Calculated properties

According to PET-OMat-S (machine-learned potential), Ni2GeSb (P-6m2) has an E_f of -0.25 eV per atom. At the r2SCAN+rVV10 level, R3m MoS2(0001) on P42/mnm SnO2(101) shows an interfacial work of separation of 0.449 J m⁻², a smallest cross-interface atomic separation of 2.86 Å and an interfacial dipole of -0.562 eV. At the DFT-r2SCAN level, Cd4MgS4Te (I-4m2) shows a lowest optical phonon frequency at Γ (imaginary shown as negative) of 30.78 cm-1, an orientation-averaged phonon thermal conductivity at room temperature of 3.884 W/(m·K), an in-plane (⊥ c) lattice thermal conductivity at room temperature of 4.692 W/(m·K) and an isotropic average of the lattice thermal conductivity tensor at room temperature in the absence of isotopic disorder of 3.980 W/(m·K). According to DFT-r2SCAN, Ag4Ca3Sr (Pmm2) has a second-order elastic constant C44 of 21.5 GPa, a second-order elastic constant C55 of 15.3 GPa and a second-order elastic constant C66 of 20.9 GPa. At the PET-OMAD-S (machine-learned potential) level, Ti2Hf2CN (Cmmm) shows a volume of 13.9 Å^3/atom. At the DFT-r2SCAN level, Sn2Cu4La3Ge2 (Immm) shows a DOS(EF) of 0.25 per eV per atom. At the DFT-r2SCAN level, Ag3Pd2Ca2 (C2/m) shows a spectral width of the hyperbolic regime of 0.00 eV and a mean interband ε″ (800–2500 nm) of 31. At the r2SCAN+U shifted to the HSE06 gap level, lanthanum orthochromite (Pnma) shows a real part of the refractive index for E ∥ a at 589 nm of 2.21, a nb(589 nm) of 2.21 and a refractive index along the c axis at 589 nm of 2.23.